According to r2SCAN+U, inverse spinel nickel ferrite (NiFe2O4) (space group No. 74) has a constant-volume heat capacity at 50 K of 11.2 J/(mol K), a constant-volume heat capacity at 100 K of 45.5 J/(mol K), a constant-volume heat capacity at 200 K of 103.6 J/(mol K), a constant-volume heat capacity at 298 K of 133.7 J/(mol K), a constant-volume heat capacity at 600 K of 162.4 J/(mol K) and a constant-volume heat capacity at 1000 K of 170.1 J/(mol K). Experimentally, NiFe2O4 (Fd-3m) has a heat capacity of 34.81 cal/(mol K) (298 K).
At the DFT (r2SCAN) level, the La-Ni-Cu compound La4Ni3Cu (space group No. 25) shows an E_hull of 9 meV/atom, an E_coh per atom of 4.43 eV atom⁻¹, a density of states at the Fermi energy of 0.90 per eV per atom, an unrenormalised electronic heat capacity coefficient of 16.88 mJ/(mol K²) and a ρ_calc of 7.08 g/cc.
According to PBEsol+DMFT, the gadolinium nickel phosphide GdNi2P2 (space group No. 139) (uniaxially strained by +1.6% along [100], zero transverse strain) has a γel of 4.450 mJ/(mol K²).
According to PBEsol+DMFT, the cobalt bismuth sulfide CoBiS (space group No. 31) (biaxially strained by +0.75% in the (010) plane) has a γel of 3.078 mJ/(mol K²).
At the DFT (r2SCAN) level, the cobalt manganese ruthenium nitride CoMn2RuN4 (space group No. 1) shows an E_hull of 156 meV/atom, an E_coh per atom of 4.72 eV atom⁻¹, a density of states at the Fermi energy of 0.44 per eV per atom, an unrenormalised electronic heat capacity coefficient of 8.24 mJ/(mol K²) and a ρ_calc of 6.41 g/cc.
According to DFT (r2SCAN), YCo2Ga3 (space group P6/mmm) has an E_hull of 81 meV/atom, an E_coh per atom of 4.06 eV atom⁻¹, a density of states at the Fermi energy of 0.45 per eV per atom, an unrenormalised electronic heat capacity coefficient of 6.30 mJ/(mol K²) and a ρ_calc of 7.42 g/cc.
According to DFT (r2SCAN), the Ti-Cu compound TiCu (space group No. 99) has an E_hull of 40 meV/atom, an E_coh per atom of 4.39 eV atom⁻¹, a density of states at the Fermi energy of 0.62 per eV per atom, an unrenormalised electronic heat capacity coefficient of 2.90 mJ/(mol K²) and a ρ_calc of 6.51 g/cc. Experimentally, Cu0.5Ti0.5 (alloy, amorphous) has a Sommerfeld coefficient of 4.24 mJ/(mol K²) (melt-spun ribbon, pulse calorimetry). Experimentally, Ti50Cu50 (amorphous) has a density of 6.25 g/cm³.
At the PBEsol+DMFT level, CrNbWN3 (space group P3m1) (remark: not the ground state) shows a γel of 21.714 mJ/(mol K²).